formula  symmetry  functional  mean Bader basin volume (Sb) [Å³]  mean Bader basin volume (Se) [Å³]  mean Bader basin volume (I) [Å³]
Sb3SeI7  P3m1, No. 156  r2SCAN+rVV10  23.2  35.4  45.6